Simulation summary

Ba2Au3In4Sb (P-4m2, tetragonal) by DFT-r2SCAN => average Bader volume per Ba atom 28.2 Å3, average Bader volume per Au atom 30.4 Å3, average Bader volume per In atom 23.8 Å3, average Bader volume per Sb atom 31.8 Å3
Y6AuZn2 (Immm) by DFT-r2SCAN => average Bader volume per Y atom 22.3 Å3, average Bader volume per Au atom 43.6 Å3, average Bader volume per Zn atom 29.9 Å3
SrMgZn (P2_1/c, monoclinic) by DFT-r2SCAN => average Bader volume per Sr atom 22.9 Å3, average Bader volume per Mg atom 19.8 Å3, average Bader volume per Zn atom 41.2 Å3
K2MgPt2O6 (C2/m) by DFT-r2SCAN => average Bader volume per K atom 18.0 Å3, average Bader volume per Mg atom 4.7 Å3, average Bader volume per Pt atom 13.2 Å3, average Bader volume per O atom 13.5 Å3
GaCr3Se5 (C2/m, monoclinic) by DFT-r2SCAN => average Bader volume per Ga atom 27.6 Å3, average Bader volume per Cr atom 10.7 Å3, average Bader volume per Se atom 27.7 Å3
MgNi2Zn3 (P6/mmm, hexagonal) by DFT-r2SCAN => average Bader volume per Mg atom 6.8 Å3, average Bader volume per Ni atom 16.3 Å3, average Bader volume per Zn atom 15.4 Å3
NaAsTeO5 (P-1, triclinic) by DFT-r2SCAN => average Bader volume per Na atom 8.9 Å3, average Bader volume per As atom 7.9 Å3, average Bader volume per Te atom 17.6 Å3, average Bader volume per O atom 16.2 Å3
Pr2Rh3Ge (R-3m) by DFT-r2SCAN => average Bader volume per Pr atom 18.8 Å3, average Bader volume per Rh atom 19.5 Å3, average Bader volume per Ge atom 16.6 Å3
Nb9O21(PO4) (I-4, tetragonal) by DFT-r2SCAN => average Bader volume per Nb atom 9.3 Å3, average Bader volume per P atom 2.7 Å3, average Bader volume per O atom 14.9 Å3
Bi3BS6 (Cmc2_1, orthorhombic) by DFT-r2SCAN => average Bader volume per Bi atom 22.3 Å3, average Bader volume per B atom 4.1 Å3, average Bader volume per S atom 27.0 Å3
Ag2HgGeTeS3 (Cm, monoclinic) by r2SCAN+rVV10 => average Bader volume per Ag atom 21.5 Å3, average Bader volume per Hg atom 25.8 Å3, average Bader volume per Ge atom 14.8 Å3, average Bader volume per Te atom 35.3 Å3, average Bader volume per S atom 25.4 Å3
Y6Mg23Rh (Fm-3m, cubic) by DFT-r2SCAN => average Bader volume per Y atom 21.2 Å3, average Bader volume per Mg atom 24.6 Å3, average Bader volume per Rh atom 37.5 Å3